According to r2SCAN+D4, Nb2VS9 (space group P21/m) (remark: the magnetic order is undecided) has a net magnetic moment of 0.08 μB per atom.

At the vdW-DF-cx+SOC level, hexagonal HfMnGaC (space group P-6m2, hexagonal) (spins ferromagnetic) shows a net magnetic moment of 0.31 μB per atom.

At the r²SCAN level, Na2WMoO6 (space group Fm-3m) (remark: the magnetic order is undecided) shows a net magnetic moment of 0.04 μB per atom.

According to r²SCAN, orthorhombic La2Cu2Al (space group Immm, orthorhombic) has a net magnetic moment of 0.00 μB per atom.

According to vdW-DF-C09, rhombohedral V2CrGaO6 (space group R3, rhombohedral) has a net magnetic moment of 0.10 μB per atom.

According to HSE06+D3, As2Te3 (space group P21/m) has a net magnetic moment of 0.00 μB per atom.

At the r2SCAN+rVV10 level, orthorhombic K2PdVS4 (space group Fddd, orthorhombic) shows a net magnetic moment of 0.00 μB per atom.

At the r2SCAN+rVV10 level, NiCo5Se12 (space group C2/m) shows a net magnetic moment of 0.00 μB per atom.

At the r2SCAN+rVV10 level, orthorhombic Rb2P2S6 (space group Immm, orthorhombic) shows a net magnetic moment of 0.00 μB per atom.

At the r²SCAN level, orthorhombic Cs2Cu(CO3)2 (space group Fdd2, orthorhombic) shows a net magnetic moment of 0.00 μB per atom.

At the r2SCAN+U level, CdSnVF6 (space group P-31c) shows a net magnetic moment of 0.33 μB per atom.

At the PBEsol level, reidite (ZrSiO4) (space group I41/a) shows a net magnetic moment of 0.00 μB per atom.

At the r2SCAN+rVV10 level, Fe3Zn3As4 (space group Im-3m) shows a net magnetic moment of 0.00 μB per atom.

At the r²SCAN level, hexagonal Hf4C3Sb (space group P63/mmc, hexagonal) shows a net magnetic moment of 0.00 μB per atom.

According to r2SCAN+U, monoclinic Nd2MgNiO6 (space group P21/c, monoclinic) (remark: 4f moments left out) has a net magnetic moment of 0.00 μB per atom.

At the r2SCAN+rVV10 level, orthorhombic Ba3SnS (space group Cmcm, orthorhombic) shows a net magnetic moment of 0.00 μB per atom.